Simulation summary

When Nd2O6S [C2/c, No. 15] is calculated with r2SCAN+rVV10 (remark: 4f moments left out), the magnetic moment is 0.00 μB per atom. When Pt4ZrY [Amm2, No. 38] is calculated with r²SCAN, the magnetic moment is 0.00 μB per atom.